Calculated properties

- Sc₂S (P3̄m1): DFT-PBEsol volume of the conventional unit cell (3 atoms) 60.08 Å³
- LaAlO3 (P3m1): DFT-PBEsol unit cell volume (Z = 1) 64.98 Å³
- K3WO5 (R-3m): DFT-r2SCAN unit cell volume (hexagonal axes, Z = 6) 1108 Å³
- AgCu4PdSn2 (Pmm2): DFT-r2SCAN unit cell volume 121.6 Å³, number of formula units Z 1
- KHgI3 (Pna21): r2SCAN+rVV10 conventional cell volume (20 atoms) 811.6 Å³
- BaFe₂Al₉ (P6/mmm): DFT-r2SCAN volume of the conventional unit cell (12 atoms) 217.0 Å³
- Ti₂Fe₄SnC (P4/mmm): DFT-PBEsol unit cell volume (Z = 1) 91.52 Å³
- CrMn2 (Fd-3m): vdW-DF3-opt1 cell volume (Z = 8) 262.3 Å³